Calculated properties

Formula & Symmetry & Method & Result \\
\hline
orthorhombic K$_{2}$LiScP$_{2}$ & Ibam & r2SCAN+rVV10 & unit cell volume 602.9 Å³; number of formula units Z 4; volume per atom 25.12 Å³ \\
orthorhombic BaCrHO$_{2}$ & Ama2 & r²SCAN & unit cell volume 517.2 Å³; number of formula units Z 8; volume per atom 12.93 Å³ \\
tetragonal FrSrSb & P4/nmm & r2SCAN+rVV10 & unit cell volume (6 atoms) 287.9 Å³; volume per atom 47.99 Å³ \\
orthorhombic GeSi$_{15}$ & Amm2 & GGA-PBEsol & unit cell volume (32 atoms) 649.1 Å³ \\
orthorhombic InGa$_{2}$PAs$_{2}$ & Imm2 & PET-OMAD-S (machine-learned potential) & unit cell volume (12 atoms) 282.8 Å³ \\
rhombohedral Te$_{2}$As$_{2}$S & R$\bar{3}$m & HSE06+D3 & unit cell volume (hexagonal axes, 15 atoms) 374.8 Å³ \\
ScF3 & Pm-3m & PET-MAD-S 1.6 (machine-learned potential) & unit cell volume (Z = 1) 65.47 Å³ \\
SnSi7 & R3 & GFN1-xTB (tight binding) & unit cell volume (hexagonal axes) 493.0 Å³; number of formula units Z 3 \\
hexagonal Zr$_{4}$Mo$_{3}$Tc$_{5}$ & P$\bar{6}$m2 & r²SCAN & unit cell volume (12 atoms) 210.0 Å³ \\
delta-AuSn & P6$_{3}$/mmc & WC & unit cell volume (Z = 2) 90.45 Å³ \\
cubic copper thiophosphate (Cu$_{3}$PS$_{4}$) & P$\bar{4}$3m & rSCAN & unit cell volume 137.8 Å³; number of atoms in the cell 8 \\
cubic ZrCoPtZn & F$\bar{4}$3m & MS-B86bl & unit cell volume (16 atoms) 245.4 Å³ \\
cubic Ti$_{2}$MnFe & Fm$\bar{3}$m & r²SCAN & unit cell volume 225.3 Å³; number of formula units Z 4 \\
rhombohedral AlTiN$_{2}$ & R$\bar{3}$m & r²SCAN & unit cell volume (hexagonal axes, Z = 3) 107.0 Å³ \\
Pb5SeTe4 & I4/mmm & GFN1-xTB (tight binding) & unit cell volume (20 atoms) 586.9 Å³; volume per atom 29.35 Å³ \\
hexagonal Lu$_{3}$O & P6$_{3}$/mcm & GGA-PBEsol & unit cell volume (Z = 2) 166.0 Å³ \\
Ba5Hf3O10(O2) & P2/m & r2SCAN+rVV10 & unit cell volume 316.8 Å³; number of atoms in the cell 20 \\
monoclinic Hf$_{2}$Nb$_{4}$C$_{3}$S$_{3}$ & C2/c & r²SCAN & unit cell volume (Z = 4) 680.6 Å³ \\
tetragonal CoAuPb$_{4}$ & I422 & DFT-LDA & unit cell volume 266.9 Å³; number of atoms in the cell 12; volume per atom 22.24 Å³ \\
hexagonal barium zinc oxysulfide (BaZnOS) & P6$_{3}$mc & MS0 & unit cell volume 172.4 Å³; number of atoms in the cell 8 \\
InGa3O6 & R3 & r²SCAN & unit cell volume (hexagonal axes) 311.7 Å³; number of formula units Z 3; volume per atom 10.39 Å³ \\
rhombohedral NaYIn$_{2}$Cl$_{6}$ & R3 & HSE & unit cell volume (hexagonal axes) 918.0 Å³; number of atoms in the cell 30 \\
Co2AgNi & P4/mmm & MACE-MPA-0 (machine-learned potential) & unit cell volume 50.73 Å³; number of formula units Z 1 \\
monoclinic Ra$_{2}$Pd$_{2}$CuTl & Cm & r²SCAN & unit cell volume (Z = 2) 342.8 Å³; volume per atom 28.57 Å³ \\
orthorhombic RuPt$_{4}$NiAl$_{4}$ & Amm2 & HSE & unit cell volume (20 atoms) 290.6 Å³ \\
tetragonal SrRuRhP$_{2}$ & I$\bar{4}$m2 & HSE & unit cell volume (Z = 2) 183.0 Å³ \\
tetragonal BeCdHg$_{2}$Te$_{4}$ & P$\bar{4}$2m & r²SCAN & unit cell volume (Z = 1) 254.0 Å³ \\
cubic LiAl$_{3}$Cu$_{12}$ & Im$\bar{3}$m & SevenNet-l3i5 (machine-learned potential) & unit cell volume (32 atoms) 395.8 Å³; volume per atom 12.37 Å³ \\
RuNi3Si2 & P4mm & mBEEF & unit cell volume 68.43 Å³; number of formula units Z 1 \\
orthorhombic CdZn$_{4}$O$_{5}$ & Imm2 & GGA-PBE & unit cell volume (20 atoms) 259.2 Å³; volume per atom 12.96 Å³ \\
tetragonal HfPtPdZn & I$\bar{4}$m2 & PET-OMAD-S (machine-learned potential) & unit cell volume 124.9 Å³; number of atoms in the cell 8; volume per atom 15.61 Å³ \\
Ru3Pt & Imm2 & GGA-PBEsol & unit cell volume 109.8 Å³; number of atoms in the cell 8 \\